Calculated properties

compound & space group & method & remark & result \\
\hline
Ti$_4$AlGeN$_2$ & P$\bar{6}$m2, #187 & LDA & - & volume per atom 12.4 Å3/atom \\
Na$_3$HfTaSi$_3$O$_{12}$ & Cc, #9 & HSE06, of the electrons alone, at long wavelengths & - & optical birefringence 0.016; refractive index (RI) 1.676 \\
ZrTa$_3$V$_8$ & P3m1, #156 & r2SCAN & - & EFG V$_{zz}$ (Zr) 0.23 ×10²¹ V/m²; (V$_{xx}$ − V$_{yy}$)/V$_{zz}$ at the Zr site 0.00; magnitude of the Zr quadrupole coupling constant 0.985 MHz; position of the highest-frequency peak in the zirconium NQR spectrum 0.296 MHz \\
melt-quenched amorphous Ge$_{24}$Se$_{62}$Te$_{14}$ & - & r²SCAN+rVV10 & a learned potential made the glass; this method failed its lab check; its conductivities tend to be low & Allen–Feldman (AF) thermal conductivity at T = 300 K 0.128 W/m-K; thermal diffusivity α at 300 K 0.104 mm²/s \\